Computed values

## MnPS3 (P-31m)
r2SCAN+rVV10 results
formation energy relative to the convex hull: 0.0 meV/atom
cohesive energy of the solid: 3.92 eV per atom
theoretical density: 2.95 g/cm^3